First-principles data

Compound & Space group & Case & Functional & Remark & Result \\
\hline
hexagonal perovskite RbMgH3 & P63/mmc & - & r²SCAN & - & bulk modulus K 32 GPa \\
C10H7N3S2 & P21/m & - & r2SCAN + spin-orbit coupling & - & spin-orbit-induced spin splitting in the valence band 0.00 meV; valence-band spin-splitting strength α$_{v}$ 0.00 eV Å; spin-splitting energy ΔE (CB) 0.00 meV; linear spin-splitting coefficient of the conduction band 0.00 eV Å \\
CaYCuTeSe$_{2}$ & Cmcm & point defect Cr$_\text{Cu}$, growth conditions giving the lowest defect formation energy & r2SCAN+rVV10 with HSE06 band edges & further charges may be stable & E$_{form}$ (E$_{F}$ at midgap) 1.40 eV \\
CaRh$_{2}$Zn$_{3}$ & P6/mmm & - & r²SCAN & metallic, and in good metals electrons carry most of the heat & B/G 2.44; longitudinal wave speed c$_{L}$ 4.83 km/s; speed of sound (transverse waves) 2.49 km/s; average speed of sound 2.79 km/s; Debye characteristic temperature 324 K; κ$_{min}$ 0.83 W/(m·K) \\
BaIn$_{2}$Sb & P4mm & - & GGA-PBEsol & - & softest optical mode frequency at q = 0 (negative if unstable) 59.24 cm^-1; phonon contribution to the basal-plane electrical resistivity at room temperature 35.59 uOhm cm; phonon contribution to the c-axis resistivity at room temperature 283.0 uOhm cm; electron-phonon coupling strength λ 0.345; electronic MFP λ$_{e}$ (T = 300 K) 7.256 nm \\
Ti2Te3Se & Pm & - & r2SCAN+rVV10 & - & interband ε$_{2}$ averaged over 800–2500 nm 22 \\
ScPt2Au & P4/mmm & - & r²SCAN & - & plasma energy ħω_p 2.55 eV; √⟨v_F²⟩ 7.30 ×10⁵ m/s; ρ$_{0λ}$ product 61.3 ×10⁻¹⁶ Ω m²; lowest plasma frequency ω$_{p}$ 2.51 eV; maximum Drude plasma frequency 2.61 eV; ρλ along the most favorable axis 58.2 ×10⁻¹⁶ Ω m² \\
AcIn$_{2}$PuTe$_{4}$ & P2/m & - & r2SCAN+rVV10 & - & nearest-neighbour bond length d(Pu–Te) 3.18 Å; nearest-neighbour bond length d(Ac–Te) 3.30 Å; nearest-neighbour bond length d(In–Te) 3.36 Å \\
Mg$_{3}$MnSe$_{4}$ & Pmn2$_{1}$ & temperature: 300 K & r2SCAN+rVV10 & - & lattice thermal conductivity (k$_{L}$) 13 W/(m·K); isotope-pure lattice thermal conductivity (LTC) 13 W/(m·K); polycrystalline lattice thermal conductivity (100 nm grain size) 6.1 W/(m·K); lattice thermal diffusivity α$_{L}$ 8.6 mm²/s; isochoric heat capacity per unit volume 1.49 MJ/(m³ K); anharmonic phonon linewidth as a percentage of phonon frequency (weighted by heat capacity) 0.92 \\
amorphous C$_{48}$H$_{27}$B$_{25}$ (2.007 g/cc) & - & - & r2SCAN+rVV10 & a learned potential made the glass & hydrostatic pressure 4.3 GPa \\
SrSc$_{2}$F$_{8}$ & C2/m & point defect Zr$_\text{Sc}$, growth conditions giving the lowest defect formation energy & r2SCAN with HSE06 band edges & further charges may be stable & formation energy at the VBM for charge state +1 -6.41 eV; formation energy at the VBM for charge state 0 0.45 eV \\
LaTaN$_{2}$O & Fmmm & ε$_{biax}$ = +1% in the (100) plane & HSE & - & a 7.842 Å; unit-cell edge length b 8.082 Å; c 8.325 Å; density ρ 9.161 g/cm3; mean nearest-neighbour (NN) spacing 2.147 Å; shortest O–X distance (X in the first shell) 2.022 Å \\
ThNi$_{2}$Si$_{2}$ & I4/mmm & point defect Vac$_\text{Ni}^{×}$, Ni-rich limit & r²SCAN & - & E$_{form}$ 1.59 eV \\
Mn$_{2}$Fe$_{5}$ & P$\bar{1}$ & - & r²SCAN & - & volume magnetization μ$_{0M}$ 1.73 T; degree of spin polarisation at the Fermi energy -28 % \\
MnPtAl & P6$_{3}$/mmc & - & r²SCAN & - & width of the hyperbolic region 0.00 eV; interband ε$_{2}$ averaged over 800–2500 nm 22 \\
cubic cesium silver antimony chloride & - & - & r2SCAN+rVV10 and r2SCAN & - & effective longitudinal optical phonon frequency 25 meV \\
CaAg$_{2}$Se$_{2}$ & P$\bar{3}$m1 & - & GGA-PBEsol & - & softest optical mode frequency at q = 0 (negative if unstable) 65.15 cm^-1 \\
Ga$_{2}$SnTe & I$\bar{4}$2d & - & evGW0@r2SCAN & - & theoretical E$_{g}$ 0.83 eV \\
ordered InSb$_{0.125}$As$_{0.875}$ & F$\bar{4}$3m & temperature: 300 K & r2SCAN+rVV10 & - & heat-carrier mean free path (median) 330 nm; v$_{median}$ of heat-carrying phonons 2.2 km/s; median τ$_{ph}$ (heat carriers) 190 ps \\
CaAg$_{2}$Ga$_{5}$ & Immm & - & r²SCAN & - & number of electrons in occupied 4d states per Ag atom 9.7; occupied Ag 4d band centre relative to E$_{F}$ -5.58 eV; number of electrons in occupied 4s states per Ga atom 1.2; occupied Ga 4s band centre relative to E$_{F}$ -6.16 eV; number of electrons in occupied 4p states per Ga atom 2.2; occupied Ga 4p band centre relative to E$_{F}$ -3.66 eV \\
BABF & P$\bar{6}$2c & point defect Si$_\text{Al}$ & r2SCAN with HSE06 band edges & further charges may be stable & transition level ε(+1/−1) measured from the VBM 6.44 eV; transition level ε(+1/−1) measured down from the CBM 1.86 eV \\
Ba$_{2}$GaAlTe$_{5}$ & Cmc2$_{1}$ & - & r2SCAN + spin-orbit coupling & - & spin-orbit-induced spin splitting in the valence band 0.00 meV; spin-splitting energy ΔE (CB) 18 meV; linear spin-splitting coefficient of the conduction band 0.67 eV Å \\
Sr3WN4 & C2/c & - & r²SCAN & - & average QTAIM atomic volume of Sr 19.0 Å³; average QTAIM atomic volume of W 12.7 Å³; average QTAIM atomic volume of N 20.4 Å³ \\
K2NaCo2F7 & C2 & - & r2SCAN+U & - & m*$_{h}$,b 17 m₀; hole mass parallel to the c-axis 21 m₀ \\
Ca$_{3}$BSbO$_{3}$ & P6$_{3}$/mmc & - & MACE-MPA-0+D3(BJ) (machine-learned potential) & - & softest optical mode frequency at q = 0 (negative if unstable) 72.90 cm^-1 \\
NaCu$_{2}$TeCl$_{8}$ & P$\bar{1}$ & - & r2SCAN+U+rVV10 & - & volume magnetization μ$_{0M}$ 0.040 T \\
tetragonal lanthanum vanadate & I4$_{1}$/amd & - & r²SCAN & - & 1D RMS atomic displacement (O, 0 K) 6.3 pm; 1D RMS atomic displacement (O, 300 K) 10.7 pm; 1D RMS atomic displacement (V, 0 K) 3.9 pm; 1D RMS atomic displacement (V, 300 K) 7.8 pm; 1D RMS atomic displacement (La, 0 K) 3.3 pm; 1D RMS atomic displacement (La, 300 K) 7.7 pm \\
Cu$_{2}$ZrTe$_{2}$S(20$\bar{1}$) & C2/m & top layer TeS, then Zr, from the bulk band edges & r²SCAN & - & surface electron affinity 4.12 eV \\
Cs$_{2}$CrCl$_{4}$F$_{2}$ & C2/m & - & r2SCAN+U+rVV10 & - & m$_{e}$* (7° from [001]) 5.1 m₀; electron effective mass m* along a direction tilted 7° from the reciprocal axis a* 13 m₀; m$_{e}$* along b 32 m₀ \\
AgScF$_{5}$ & Immm & - & r2SCAN shifted to the HSE06 gap & - & energy at which direct absorption first reaches 1 per micrometre 3.02 eV; theoretical absorption onset energy minus bandgap 0.16 eV; energy at which direct absorption first reaches 10 per micrometre 3.26 eV; coefficient of direct absorption for 589 nm light 0.00 per μm; limiting efficiency of a 0.5-micrometre-thick solar cell based on the direct absorption spectrum 3.7 % \\
Mn3CrSe6 & R-3 & - & r²SCAN & - & magnetic moment on the chromium atom 3.22 μ_B; magnetic moment on the selenium atom -0.14 μ_B \\
AgCuCdSiTe$_{4}$ & I$\bar{4}$ & substitutional vanadium on the silicon site, site fraction 1/5 & r²SCAN & - & net spin magnetic moment per cell 1 μ_B; largest atomic spin magnetic moment 1.718 μ_B \\